Computed values

HfRh2 (space group Cmmm)
functional: r2SCAN
mean atomic volume: 15.7 Å³ per atom

rock salt BaO, -0.5% biaxial strain in the (001) plane
functional: PBEsol
mean atomic volume: 20.8 Å³ per atom

LaScSbTe (space group R3m)
functional: PBEsol
mean atomic volume: 28.6 Å³ per atom

Ni3Zn (space group I4/mmm)
functional: r2SCAN
mean atomic volume: 11.0 Å³ per atom